First-principles data

Compound; Symmetry; Method; Neel temperature [K]; Mean field temperature [K]; Curie Weiss temperature [K]; Magnon bandwidth [meV]; Fastest magnon speed [km/s]; Slowest magnon speed [km/s]; measured
SrLaCuGaO5; No. 9; DFT (r2SCAN); 213; 410; -262; 437; 150; 14; -
Zn2FeWO6; No. 1; r2SCAN+U; 9.3; 12; -18; 1.9; 1.4; 0.64; -
Ti4O7; No. 12; r2SCAN+U; 16; 29; -27; 17; 7.1; 1.6; Ti4O7 (P-1): Curie-Weiss temperature = -28.84 K (single crystal, Curie-Weiss fit with temperature-independent term, above the transition up to 500 K, magnetic susceptibility)
CrGeWO6; No. 102; r2SCAN+U; 85; 151; -22; 89; 10; 5.1; -